First-principles data

Within r2SCAN, Cu3CoCr8Se16 (space group P-4m2) is found to have a ΔH_f of -0.71 eV per atom. Within r2SCAN+rVV10, NaSrYCl6 (space group P-31c) is found to have a ΔH_f of -2.62 eV per atom. Bi2NiTeO8 (space group Cmmm, orthorhombic) was studied in r2SCAN+U (remark: metallic, and in good metals electrons carry most of the heat), where its bulk-to-shear modulus ratio equals 2.51, its longitudinal wave speed c_L equals 5.50 km/s, its transverse speed of sound equals 2.80 km/s, its Debye-averaged speed of sound equals 3.14 km/s, its Debye temperature equals 396 K and its κ_L,min equals 1.1 W/(m·K). a P4/nmm CaHCl (001)/I-4 Cu2ZnSnS4 (001) stack, coincidence cell 2 was studied in r2SCAN+rVV10, where its work of separation per unit area equals 0.440 J/m2, its shortest nearest-neighbour distance across the interface equals 2.60 Å and its dipole-induced potential shift at the interface equals -0.586 eV. Within PBEsol, ordered Hf0.5Ti0.5Au (space group P4mm, tetragonal) (-1.5% (001) biaxial strain) is found to have an average volume per atom of 17.4 Å³ per atom. Within r2SCAN, K2PdBr3Cl (space group Amm2, orthorhombic) (remark: doubtful) is found to have a hole effective mass m_h* harmonically averaged over directions of 3.401 m0. Within r2SCAN, LaPdTl (space group P-62m) is found to have a vibrational contribution to the free energy at 50 K of 14 meV atom⁻¹, a vibrational contribution to the free energy at 100 K of 5 meV atom⁻¹, a vibrational contribution to the free energy at 200 K of -28 meV atom⁻¹, a vibrational contribution to the free energy at 298 K of -73 meV atom⁻¹, a vibrational contribution to the free energy at 600 K of -256 meV atom⁻¹ and a vibrational contribution to the free energy at 1000 K of -560 meV atom⁻¹. Within r2SCAN, the (100) surface of half-Heusler ScAuSn (space group F-43m) (ending in half a plane of Au over ScSn) is found to have an E_surf of 1.34 J/m2. Zr3Zn2 (space group P42/mnm, tetragonal) was studied in r2SCAN, where its per-atom electron population of the occupied Zr(4d) states equals 3.3, its E_F-referenced center of mass of the occupied Zr 4d partial DOS equals -1.24 eV, its per-atom electron population of the occupied Zn(3d) states equals 9.9 and its E_F-referenced center of mass of the occupied Zn 3d partial DOS equals -7.09 eV. Within r2SCAN, V4FeRh4 (space group I4/mmm, tetragonal) is found to have an average volume per atom of 13.4 Å³ per atom. Within r2SCAN+rVV10, α-Hg2MoO4 (space group C2/c) (at 300 K) is found to have a median group velocity of heat-carrying phonons along the direction of highest thermal conductivity of 2.0 km/s and a median lifetime of phonons carrying heat along the best-conducting direction of 15 ps. pyrochlore Eu2Hf2O7 was studied in r2SCAN, where its mean Bader basin volume V_Bader of Eu equals 15.2 Å^3, its mean Bader basin volume V_Bader of Hf equals 9.9 Å^3 and its mean Bader basin volume V_Bader of O equals 13.9 Å^3. Gd2CF2 (space group P-3m1, trigonal) was studied in r2SCAN, where its c_v at 298 K equals 0.300 J g⁻¹ K⁻¹. Within r2SCAN+rVV10, Na2TlSb (space group Fm-3m) is found to have a bulk modulus K of 29 GPa. Within r2SCAN, Ag9Au4Zn11 (space group Cmmm) is found to have a per-atom electron population of the occupied Ag(4d) states of 9.9, an E_F-referenced center of mass of the occupied Ag 4d partial DOS of -5.22 eV, a per-atom electron population of the occupied Au(5d) states of 9.8, an E_F-referenced center of mass of the occupied Au 5d partial DOS of -5.12 eV, a per-atom electron population of the occupied Zn(3d) states of 10 and an E_F-referenced center of mass of the occupied Zn 3d partial DOS of -7.80 eV. Within r2SCAN, ZnTi4N2S (space group P-6m2) is found to have an elastic constant C11 of 309 GPa, an elastic constant C12 of 93.5 GPa, an elastic constant C13 of 96.1 GPa, an elastic constant C33 of 294 GPa and an elastic constant C44 of 119 GPa. DyIrGe (space group Pnma, orthorhombic) was studied in r2SCAN, where its mean Bader basin volume V_Bader of Dy equals 15.6 Å^3, its mean Bader basin volume V_Bader of Ir equals 23.3 Å^3 and its mean Bader basin volume V_Bader of Ge equals 16.7 Å^3. A (2 0 -1)-oriented surface of ZnCo2O4 (space group P2/m, monoclinic) (spin polarisation off) was studied in r2SCAN, where its E_surf equals 1.68 J/m2. Within r2SCAN with HSE06 band edges, a nitrogen self-interstitial (N_i) in Sr2TaN3 (space group C2/c, monoclinic) (remark: further charges may be stable) is found to have an unpaired-electron count n_unp at a net charge of +3 of 0.00, an unpaired-electron count n_unp at a net charge of +1 of 0.00, an unpaired-electron count n_unp at a net charge of 0 of 1, an unpaired-electron count n_unp at a net charge of -1 of 0.00 and an unpaired-electron count n_unp at a net charge of -3 of 0.00. Within PBEsol, YC12 (space group Fm-3m, cubic) is found to have an average DOS within approximately ±0.4 eV of the Fermi level of 0.296 states/eV per atom. CsLiTiF6 (space group Pbcn) was studied in r2SCAN, where its m_e* (DOS) equals 42 m0, its N_c at 300 K equals 6.7e+21 cm^-3, its energy offset of the second conduction band from the first equals 0.00 eV, its hole effective mass equals 35 m0, its hole density-of-states effective mass equals 22 m0 and its effective valence band density of states (300 K) equals 2.7e+21 cm^-3. Within r2SCAN+rVV10, RbMg(NH)(NH2) (space group Pnma, orthorhombic) is found to have a minimum N–H interatomic distance of 1.02 Å, a minimum Mg–N interatomic distance of 2.09 Å and a minimum Rb–N interatomic distance of 2.99 Å. Within PBEsol, ordered Ta3W0.5Mo0.5 (space group I4/mmm, tetragonal) is found to have an average volume per atom of 17.0 Å³ per atom. KNdP4O12 (space group C2/c, monoclinic) was studied in r2SCAN shifted to the HSE06 gap (remark: 4f levels left out), where its direct absorption onset at α = 1 μm⁻¹ equals 7.96 eV, its calculated optical absorption onset relative to E_g equals 0.54 eV, its direct absorption onset at α = 10 μm⁻¹ equals 8.64 eV, its coefficient of direct absorption for 589 nm light equals 0.00 per μm and its theoretical maximum power conversion efficiency of a 0.5 μm thick solar cell from direct absorption equals 0.0 %.